Computed values

## HfRh4In2Si (space group P4/mmm, no. 123)
GGA-PBEsol results
cell volume V: 123.4 Å³
number of formula units Z: 1

## SrPuCl4 (space group C2/c, no. 15)
r2SCAN+U results
unit cell volume (Z = 4): 659.3 Å³

## Rb2NaAlF6 (space group P-3m1, no. 164)
mBEEF results
unit cell volume: 172.7 Å³
number of atoms in the cell: 10

## InGeTe2 (space group R-3m, no. 166)
BEEF-vdW results
volume of the unit cell (hexagonal axes, Z = 3): 362.1 Å³
volume per atom: 30.17 Å³